| compound | symmetry | system | method | remark | solution energy at the solubility limit [eV] | misfit volume ΔV [Å³ per solute atom] |
|---|---|---|---|---|---|---|
| Nb2CS MAX phase | P63/mmc | dilute O solute on C's site | r2SCAN meta-GGA | - | 1.70 | 0.6 |
| rock-salt niobium nitride | - | dilute Pt solute | r2SCAN meta-GGA | it replaces N | 3.48 | 15.9 |
| cubic Ti3VN4 | #221 | dilute nitrogen-site oxygen (O_N) | r2SCAN meta-GGA | - | 0.25 | 1.1 |
| cubic MnGe (manganese monogermanide) | #198 | dilute Ga solute | r2SCAN meta-GGA | it replaces Ge | -0.09 | 0.8 |